Simulation summary

CaCdO2 (space group P4/mmm) | DFT-LDA | conventional cell volume (4 atoms) 50.85 Å³
Ba2Mn2Rh2As3P (space group C2) | GGA-PBEsol | cell volume V (20 atoms) 394.3 Å³ | volume per atom 19.71 Å³
Pt2Pd3 (space group I4/mmm) | r²SCAN | volume of the conventional unit cell 150.2 Å³ | number of atoms in the cell 10
WNi3P4 (space group P63/mmc) | r2SCAN+rVV10 | unit cell volume (16 atoms) 204.3 Å³ | volume per atom 12.77 Å³
Ir2NiCuAl4 (space group Cmmm) | HISS | volume of the unit cell (Z = 2) 204.6 Å³
Ti2Ta3 (space group R-3m) | r2SCAN+rVV10 | cell volume (hexagonal axes) 264.8 Å³ | number of atoms in the cell 15
SnVS3Se (space group P3m1) | SCAN+rVV10 | cell volume V (Z = 1) 124.0 Å³ | volume per atom 20.67 Å³
DyGaI3Br (space group P21/c) | r2SCAN+rVV10 | volume of the unit cell (Z = 4) 946.3 Å³